DFT results

compound	space group	system	functional	HSE06 band gap of the underlying bands, including spin–orbit coupling [eV]
α-dibismuth tritelluride	-	temperature: 600, bands: hse06, carriers: holes, doping: 19	r2SCAN's bands fitted to HSE06's (with spin-orbit coupling)	0.10
CsGaSb3As	Pnma, No. 62	temperature: 600, bands: hse06, carriers: electrons, doping: 19	r2SCAN's bands fitted to HSE06's (with spin-orbit coupling)	0.96
ordered Mg0.75Hg0.25Te	P-43m, No. 215	-	r2SCAN's bands fitted to HSE06's (with spin-orbit coupling)	1.70
Bi2PdO4	P4/ncc	-	r2SCAN's bands fitted to HSE06's (with spin-orbit coupling)	1.44